DFT results

Na2BaSiTe4 (I-42m), on the lattice of Na2BaSiSe4 / DFT (PBEsol) / lowest optical phonon at the zone centre (negative if imaginary) -49.71 cm⁻¹
beta-CoB₄O₇ / r2SCAN+U / field gradient Vzz (Co) 7.52 ×10²¹ V/m² / field gradient's asymmetry (Co) 0.37 / quadrupole coupling size (Co) 76.4 MHz / highest NQR line (Co) 16.1 MHz
KAmAsS₄ (P2₁/m) / r2SCAN+rVV10 / nearest neighbours (As–S) 2.17 Å / nearest neighbours (Am–S) 2.92 Å / nearest neighbours (K–S) 3.20 Å
Bi6HfO8(PO4)2 (C2), N on O's site, site 2b at 0 0.76 0.5, in the growth that favours it most / r2SCAN with HSE06 band edges (remark: further charges may be stable) / formation energy with Fermi level at valence band top (charge +3) -1.50 eV / formation energy with Fermi level at valence band top (charge 0) 3.56 eV / formation energy with Fermi level at valence band top (charge -1) 4.77 eV
ScWN₃ (R3c), interstitial H atom (Hᵢ) / a hydrogen-like model (on r2SCAN's band mass) (remark: a hydrogen-like estimate) / defect's donor level, below the conduction-band bottom 0.00 eV / defect's deepest level, from the nearer band edge 0.00 eV
LaScPd (P4/nmm) / r2SCAN meta-GGA / wavelength (dip in reflectance) 470 nm / reflectance (dip in reflectance) 41 %
CuIn2GeO6 (Pnma) / r2SCAN+rVV10 / calculated band gap 1.33 eV
ThVO₄F (C2/m) / r2SCAN meta-GGA / volume 16.5 Å³/atom